Calculations on As3Te4 (R-3m) with vdW-DF-cx yield a unit cell volume (hexagonal axes, 21 atoms) of 556.7 Å³ and a volume per atom of 26.51 Å³. With r²SCAN+D3(BJ)-ATM, we obtain for Sc2ZnGeO6 (R3) a unit cell volume (hexagonal axes, 30 atoms) of 321.0 Å³. Calculations on SrMgSi (Pnma) with r²SCAN yield a unit cell volume of 304.7 Å³ and a number of formula units Z of 4. Calculations on rubidium hydroxide (#36) with r²SCAN yield a unit cell volume (12 atoms) of 188.5 Å³.